DFT results

Task: estimate the r²SCAN+rVV10 result for tetragonal CaSnGe₂Se₄ (space group P4̄m2, tetragonal).
Answer: volume of the unit cell (Z = 1) 198.6 Å³ and volume per atom 24.82 Å³